Calculations on NbAl7 (Fm-3m) with r2SCAN yield an electron mean free path at room temperature of 4.325 nm.